We ran r2SCAN on Nd₂RhSi₃ [P6/mmm] and found that its elastic tensor component C11 is 232 GPa, its elastic tensor component C12 is 76.8 GPa, its elastic tensor component C13 is 53.8 GPa, its elastic tensor component C33 is 145 GPa and its elastic tensor component C44 is 57.1 GPa.